Calculations on LaYPdGa in Amm2, no. 38 with r2SCAN yield a magnitude of the Ga quadrupole coupling constant of 5.70 MHz and a highest NQR transition frequency for Ga of 3.10 MHz.
Calculations on Ba2Zn2In in Immm, no. 71 with r2SCAN yield a magnitude of the Zn quadrupole coupling constant of 13.7 MHz, a highest NQR transition frequency for Zn of 3.68 MHz, a zz component of the In electric-field-gradient tensor in its principal axis system of 4.28 ×10²¹ V/m², an EFG asymmetry (In) of 0.07, a magnitude of the In quadrupole coupling constant of 80.0 MHz and a highest NQR transition frequency for In of 13.3 MHz.
Calculations on C16H28Cl2N4PdS2 in P-1 with r2SCAN+rVV10 yield a magnitude of the Cl quadrupole coupling constant of 35.7 MHz and a highest NQR transition frequency for Cl of 17.9 MHz.
With r2SCAN, we obtain for KBi(SO4)Cl2 in P212121, no. 19 a magnitude of the Bi quadrupole coupling constant of 411 MHz, a highest NQR transition frequency for Bi of 65.1 MHz, a zz component of the S electric-field-gradient tensor in its principal axis system of -1.46 ×10²¹ V/m², an EFG asymmetry (S) of 0.26, a magnitude of the S quadrupole coupling constant of 2.44 MHz and a highest NQR transition frequency for S of 1.24 MHz.
With r2SCAN, we obtain for FeRhGa2 in P4/mmm, no. 123 a magnitude of the Ga quadrupole coupling constant of 10.3 MHz and a highest NQR transition frequency for Ga of 5.14 MHz.
With r2SCAN, we obtain for Ti2CoNi in P4/mmm, no. 123 a magnitude of the Co quadrupole coupling constant of 1.09 MHz, a highest NQR transition frequency for Co of 0.233 MHz, a zz component of the Ni electric-field-gradient tensor in its principal axis system of -0.74 ×10²¹ V/m², an EFG asymmetry (Ni) of 0.00, a magnitude of the Ni quadrupole coupling constant of 2.89 MHz and a highest NQR transition frequency for Ni of 1.44 MHz.
With r2SCAN, we obtain for La2Pt9Ga in Cmmm a magnitude of the Ga quadrupole coupling constant of 36.9 MHz and a highest NQR transition frequency for Ga of 19.0 MHz.
With r2SCAN, we obtain for SrPd2In3 in Cmcm, no. 63 a magnitude of the Pd quadrupole coupling constant of 59.4 MHz and a highest NQR transition frequency for Pd of 17.7 MHz.
Calculations on arsenic triiodide in P-31m, no. 162 with r2SCAN+rVV10 yield a magnitude of the I quadrupole coupling constant of 879 MHz and a highest NQR transition frequency for I of 264 MHz.
Calculations on SrInIO6 in P-31c, no. 163 with r2SCAN yield a magnitude of the In quadrupole coupling constant of 148 MHz, a highest NQR transition frequency for In of 24.6 MHz, a zz component of the I electric-field-gradient tensor in its principal axis system of 1.81 ×10²¹ V/m², an EFG asymmetry (I) of 0.00, a magnitude of the I quadrupole coupling constant of 30.1 MHz and a highest NQR transition frequency for I of 9.03 MHz.
Calculations on SrCuScS3 in Cmcm with r2SCAN yield a magnitude of the Cu quadrupole coupling constant of 4.70 MHz, a highest NQR transition frequency for Cu of 2.60 MHz, a zz component of the Sc electric-field-gradient tensor in its principal axis system of 0.76 ×10²¹ V/m², an EFG asymmetry (Sc) of 0.12, a magnitude of the Sc quadrupole coupling constant of 4.06 MHz and a highest NQR transition frequency for Sc of 0.868 MHz.
With r2SCAN, we obtain for Sc2CoNi in Amm2 a magnitude of the Ni quadrupole coupling constant of 8.70 MHz and a highest NQR transition frequency for Ni of 4.37 MHz.
Calculations on NaLi3NiTeO6 in C2, no. 5 with r2SCAN+U yield a magnitude of the Ni quadrupole coupling constant of 4.28 MHz, a highest NQR transition frequency for Ni of 2.18 MHz, a zz component of the Te electric-field-gradient tensor in its principal axis system of -1.92 ×10²¹ V/m² and an EFG asymmetry (Te) of 0.37.
Calculations on Sr2CaPt2 in P4/mbm, no. 127 with r2SCAN yield a magnitude of the Ca quadrupole coupling constant of 2.84 MHz and a highest NQR transition frequency for Ca of 0.609 MHz.
Calculations on Zr3NiIr2GaAl2 in Amm2, no. 38 with r2SCAN yield a magnitude of the Ga quadrupole coupling constant of 11.4 MHz, a highest NQR transition frequency for Ga of 6.25 MHz, a zz component of the Al electric-field-gradient tensor in its principal axis system of 0.83 ×10²¹ V/m², an EFG asymmetry (Al) of 0.83, a magnitude of the Al quadrupole coupling constant of 2.95 MHz and a highest NQR transition frequency for Al of 0.801 MHz.
Calculations on RbCuCdSe2 in Cmme, no. 67 with r2SCAN+rVV10 yield a magnitude of the Cu quadrupole coupling constant of 52.1 MHz, a highest NQR transition frequency for Cu of 26.6 MHz, a zz component of the Cd electric-field-gradient tensor in its principal axis system of 2.95 ×10²¹ V/m², an EFG asymmetry (Cd) of 0.75, a zz component of the Se electric-field-gradient tensor in its principal axis system of 7.02 ×10²¹ V/m² and an EFG asymmetry (Se) of 0.09.